Computed values

Ba8IrAu2Zn (P2/m) by DFT-r2SCAN => formation energy relative to the convex hull 34 meV per atom, cohesive energy per atom 3.01 eV/atom, density of states at the Fermi energy 0.66 per eV per atom, band-structure Sommerfeld coefficient γ_band 18.6 mJ/(mol K²), calculated density 5.04 g cm⁻³, ΔHf (incl. SOC) -0.355 eV/atom
Sc3ZrIn (C2/m) by DFT-r2SCAN => formation energy relative to the convex hull 75 meV per atom, cohesive energy per atom 4.27 eV/atom, density of states at the Fermi energy 0.79 per eV per atom, band-structure Sommerfeld coefficient γ_band 9.30 mJ/(mol K²), calculated density 4.80 g cm⁻³
ZrTi2Ni3PdAs4 (Pm) by DFT-r2SCAN => formation energy relative to the convex hull 36 meV per atom, cohesive energy per atom 4.83 eV/atom, density of states at the Fermi energy 0.21 per eV per atom, band-structure Sommerfeld coefficient γ_band 5.4 mJ/(mol K²), calculated density 7.43 g cm⁻³
LiMnO(AsO4) (P-1) by r2SCAN+U => Cv (T = 50 K) 12.0 J/(mol K), Cv (T = 100 K) 47.2 J/(mol K), Cv (T = 200 K) 107.2 J/(mol K), Cv (T = 298 K) 140.8 J/(mol K), Cv (T = 600 K) 180.0 J/(mol K), Cv (T = 1000 K) 192.0 J/(mol K)
TlHoTe2 (R-3m) by r2SCAN+rVV10 => 50 K vibrational entropy 46.8 J/(mol K), 100 K vibrational entropy 100.4 J/(mol K), 200 K vibrational entropy 164.8 J/(mol K), 298 K vibrational entropy 203.6 J/(mol K), 600 K vibrational entropy 272.8 J/(mol K), 1000 K vibrational entropy 324.0 J/(mol K)
TiNb2P (Cmcm) by DFT-r2SCAN => formation energy relative to the convex hull 56 meV per atom, cohesive energy per atom 6.00 eV/atom, density of states at the Fermi energy 0.52 per eV per atom, band-structure Sommerfeld coefficient γ_band 4.84 mJ/(mol K²), calculated density 6.70 g cm⁻³
Cu2HgSnTe2S2 (C2) by r2SCAN+rVV10 => formation energy relative to the convex hull 53 meV per atom, cohesive energy per atom 3.21 eV/atom, density of states at the Fermi energy 0.003 per eV per atom, band-structure Sommerfeld coefficient γ_band 0.064 mJ/(mol K²), calculated density 6.33 g cm⁻³, ΔHf (incl. SOC) -0.256 eV/atom
Ca3Al2Sn2 (Immm) by DFT-r2SCAN => formation energy relative to the convex hull 10 meV per atom, cohesive energy per atom 3.42 eV/atom, density of states at the Fermi energy 0.26 per eV per atom, band-structure Sommerfeld coefficient γ_band 4.34 mJ/(mol K²), calculated density 3.47 g cm⁻³, ΔHf (incl. SOC) -0.574 eV/atom
ZnCrTeO6 (P-31c) by DFT-r2SCAN => 50 K vibrational entropy 9.0 J/(mol K), 100 K vibrational entropy 36.0 J/(mol K), 200 K vibrational entropy 97.2 J/(mol K), 298 K vibrational entropy 154.8 J/(mol K), 600 K vibrational entropy 285.3 J/(mol K), 1000 K vibrational entropy 393.3 J/(mol K)
TiHfV2N4 (P3m1) by PBEsol+DMFT => γ 14.688 mJ/(mol K²)
CaIn2Bi (I-4m2) by r2SCAN+rVV10 => formation energy relative to the convex hull 82 meV per atom, cohesive energy per atom 2.93 eV/atom, density of states at the Fermi energy 0.38 per eV per atom, band-structure Sommerfeld coefficient γ_band 3.56 mJ/(mol K²), calculated density 7.23 g cm⁻³, ΔHf (incl. SOC) -0.415 eV/atom
CaCuAl6 (P4/mmm) by DFT-r2SCAN => formation energy relative to the convex hull 14 meV per atom, cohesive energy per atom 3.66 eV/atom, density of states at the Fermi energy 0.18 per eV per atom, band-structure Sommerfeld coefficient γ_band 3.44 mJ/(mol K²), calculated density 2.95 g cm⁻³
Ta6AlSb (Pm-3) by DFT-r2SCAN => formation energy relative to the convex hull 47 meV per atom, cohesive energy per atom 6.89 eV/atom, density of states at the Fermi energy 1.33 per eV per atom, band-structure Sommerfeld coefficient γ_band 25.12 mJ/(mol K²), calculated density 14.31 g cm⁻³, ΔHf (incl. SOC) -0.166 eV/atom
La5Ni2As (P21/c) by PET-MAD, harmonic, on a structure that the potential relaxed and DFT didn't => first phononic band gap edge ratio from a machine-learned interatomic potential (upper/lower, 1 when there is no gap) 1, vibrational zero-point energy calculated with a machine learning force field 16.1 meV per atom, harmonic lattice entropy at 298 K from ML force field phonons 392.8 J/(mol K)
Y2ScInS6 (R3) by DFT-r2SCAN => 50 K vibrational entropy 30 J/(mol K), 100 K vibrational entropy 97 J/(mol K), 200 K vibrational entropy 220 J/(mol K), 298 K vibrational entropy 307 J/(mol K), 600 K vibrational entropy 474 J/(mol K), 1000 K vibrational entropy 600 J/(mol K)
MgZr2Mo (P4/mmm) by PBEsol+DMFT => γ 8.828 mJ/(mol K²)
CoRh2Zn (P4/mmm) by DFT-r2SCAN => formation energy relative to the convex hull 16 meV per atom, cohesive energy per atom 4.49 eV/atom, density of states at the Fermi energy 0.62 per eV per atom, band-structure Sommerfeld coefficient γ_band 5.80 mJ/(mol K²), calculated density 10.39 g cm⁻³
hcp Cu by DFT-PBEsol => lowest zone-centre optic mode frequency (negative when imaginary) 111.8 cm⁻¹, isotropically averaged linear thermal expansion coefficient (TEC) at 300 K 14.33 ppm/°C, basal-plane linear expansion coefficient α⊥ at 300 K 14.25 ppm/°C, linear thermal expansion coefficient parallel to the c axis at 300 K 14.48 ppm/°C, Gruneisen gamma at 300 K 2.040, CP(T = 300 K) 24.31 J/(mol K); vs expt.: Cu (Fm-3m): linear thermal expansion coefficient 17 10⁻⁶/K (annealed), linear thermal expansion coefficient 16.6 10⁻⁶/K, Grüneisen parameter 1.9 (from expansion, compressibility and specific heat), heat capacity 24.7 J/(mol K) (273 to 373 K); Cu (phase not stated): linear thermal expansion coefficient 16.5 10⁻⁶/K (nominal average)
Ba2Pt3CuGe4 (P-4m2) by DFT-r2SCAN => formation energy relative to the convex hull 55 meV per atom, cohesive energy per atom 4.74 eV/atom, density of states at the Fermi energy 0.51 per eV per atom, band-structure Sommerfeld coefficient γ_band 11.9 mJ/(mol K²), calculated density 9.74 g cm⁻³, ΔHf (incl. SOC) -0.677 eV/atom
Ni3Zn2Si (Cmmm) by DFT-r2SCAN => formation energy relative to the convex hull 18 meV per atom, cohesive energy per atom 3.95 eV/atom, density of states at the Fermi energy 0.45 per eV per atom, band-structure Sommerfeld coefficient γ_band 6.30 mJ/(mol K²), calculated density 8.17 g cm⁻³
Ru2Cu (I4/mmm) by PBEsol+DMFT => γ 5.991 mJ/(mol K²)
Sc2MoO6 (P321), element: O by r2SCAN, harmonic => ω_upper/ω_lower of the lowest phonon gap (r2SCAN, 1 if none) 1.01, r2SCAN ZPE 70.0 meV per atom, S_vib(298 K, r2SCAN) 158.4 J/(mol K), centroid of the O-projected phonon DOS calculated with r2SCAN 439 cm⁻¹, ⟨F⟩_O (r²SCAN) 212 N/m, RMS displacement of O along one axis at 0 K (r2SCAN) 0.0552 angstrom
TaIrRhAl (I-4m2) by PBEsol+DMFT => γ 2.524 mJ/(mol K²)
CaCo3Rh3As4 (P-6m2) by DFT-r2SCAN => formation energy relative to the convex hull 83 meV per atom, cohesive energy per atom 4.48 eV/atom, density of states at the Fermi energy 0.46 per eV per atom, band-structure Sommerfeld coefficient γ_band 12.0 mJ/(mol K²), calculated density 8.44 g cm⁻³